| Crystal | Space group | Theory | Result |
|---|---|---|---|
| Ta$_{2}$NbB$_{4}$ (tantalum niobium boride) | P1 | DFT (PBEsol) | unit cell volume 143.2 Å³; number of atoms in the cell 14 |
| B1 Cr1 F6 | P2/c | r2SCAN+U | cell volume V 167.7 Å³; number of formula units Z 2 |
| C2 Si1 Zr1 | P6$_{3}$mc | SevenNet-0 (machine-learned potential) | conventional cell volume 107.1 Å³; number of atoms in the cell 8 |
| Ge1 Sb2 Te4 | I$\bar{4}$m2 | DFT (PBEsol) | cell volume V (Z = 2) 429.6 Å³ |
| TaIrGe (tantalum iridium germanide) | P$\bar{6}$m2 | rSCAN | volume of the conventional unit cell (Z = 1) 45.97 Å³ |
| SrMoF6 | P312 | BEEF-vdW | cell volume V 141.5 Å³; number of formula units Z 1 |
| NaLiAs2F12 | R-3m | SevenNet-0 (machine-learned potential) | unit cell volume (hexagonal axes) 735.0 Å³; number of formula units Z 3; volume per atom 15.31 Å³ |
| BaIn$_{4}$Se$_{7}$ (barium indium selenide) | Pmn2$_{1}$ | DFT (r2SCAN) | conventional cell volume 744.0 Å³; number of formula units Z 2 |
| Ru$_{4}$NiAl$_{5}$ intermetallic | C2/m | DFT (r2SCAN) | unit cell volume 259.4 Å³; number of formula units Z 2 |
| BiTaS$_{4}$ (bismuth tantalum sulfide) | P2/m | BEEF-vdW | unit cell volume 155.0 Å³; number of formula units Z 1 |
| hcp Li | P63/mmc | MEAM (force field) | unit cell volume (2 atoms) 42.52 Å³; volume per atom 21.26 Å³ |
| Ir$_{3}$Co intermetallic | Pm$\bar{3}$m | DFT-LDA | cell volume V 52.11 Å³; number of atoms in the cell 4 |
| Ge1 N2 Sn1 | I$\bar{4}$2d | HSE06+D3 | volume of the conventional unit cell 221.1 Å³; number of formula units Z 4 |
| WMoS$_{4}$ (tungsten molybdenum sulfide) | P$\bar{6}$m2 | PET-OMAD-S+D3(BJ) (machine-learned potential) | unit cell volume (6 atoms) 98.40 Å³ |
| Mn$_{2}$Au intermetallic | I4/mmm | DFT (r2SCAN) | volume of the unit cell (6 atoms) 93.66 Å³ |
| Al4 Nb1 Sb4 Sc2 V1 | C222 | MACE-MPA-0 (machine-learned potential) | unit-cell volume 472.9 Å³; number of atoms in the cell 24 |
| tetragonal Tl2CoFeTe4 | I-42m | DFT (r2SCAN) | cell volume V (Z = 2) 483.5 Å³ |
| rhombohedral InGaAl2O6 | R3 | SevenNet-0+D3(BJ) (machine-learned potential) | unit-cell volume (hexagonal axes) 293.6 Å³; number of formula units Z 3 |
| CaAlOsO$_{6}$ (calcium aluminum osmium oxide) | P$\bar{3}$1c | DFT (r2SCAN) | unit-cell volume (18 atoms) 216.9 Å³ |
| TlScW$_{2}$O$_{8}$ (thallium scandium tungsten oxide) | C2/c | DFT (r2SCAN) | cell volume (Z = 4) 605.8 Å³ |
| BaO$_{3}$ (barium oxide) | Aea2 | r2SCAN+D3(BJ) | volume of the unit cell 264.8 Å³; number of atoms in the cell 16 |
| Be15 Pb1 S8 Se8 | Fmm2 | r2SCANh | unit-cell volume (Z = 4) 2139 Å³ |
| TaRhNiLi intermetallic | I$\bar{4}$m2 | r2SCAN+rVV10 | cell volume 105.9 Å³; number of atoms in the cell 8 |
| CoAg$_{2}$Cu$_{2}$ intermetallic | I4/mmm | DFT (PBEsol) | unit cell volume (10 atoms) 133.0 Å³ |
| LiPd2O4 | Imma | DFT (r2SCAN) | unit cell volume (Z = 4) 319.5 Å³; volume per atom 11.41 Å³ |
| Au2AsPO8 | P-4 | DFT (PBEsol) | conventional cell volume 157.6 Å³; number of formula units Z 1 |
| Ca1 Ga2 P4 Si1 | I$\bar{4}$2m | OFR2 | unit cell volume 349.0 Å³; number of atoms in the cell 16 |
| NbRuAs (niobium ruthenium arsenide) | Pnma | DFT (r2SCAN) | cell volume V (12 atoms) 183.7 Å³; volume per atom 15.31 Å³ |
| BaPd$_{5}$Ga$_{3}$ intermetallic | Cmcm | DFT (r2SCAN) | volume of the unit cell 680.8 Å³; number of formula units Z 4 |
| ZrPd$_{8}$ intermetallic | I4/mmm | EAM (force field) | unit-cell volume (Z = 2) 283.1 Å³ |
| VCrB$_{4}$ (vanadium chromium boride) | Pmma | r2SCAN+rVV10 | cell volume (12 atoms) 93.21 Å³ |
| CoPt2Te6 | P-31m | r2SCAN+rVV10 | unit-cell volume (9 atoms) 217.3 Å³ |